Computed values

Formula & Symmetry & Case & Theory & Remark & Result \\
\hline
Sr2Ir4GeSb3 & P-4m2 & neutral Sb vacancy (4-fold site), 30-atom cell & DFT-HSE06 & doubtful: the average over energy may be far from the value at the Fermi level itself, and can even change the other way & density of states within about 0.4 eV of the Fermi energy 0.366 states/eV per atom \\
Co1 In1 Rh1 Sc1 & F$\bar{4}$3m, no. 216 & neutral antisite scandium on the rhodium sublattice, 32-atom supercell & DFT-HSE06 & - & density of states within about 0.4 eV of the Fermi energy 0.453 states/eV per atom; DOS spin polarization near E$_F$ -8.24 %; total spin moment per cell 6.583 Bohr magnetons; largest single-site spin moment (m$_{max}$) 1.673 Bohr magnetons \\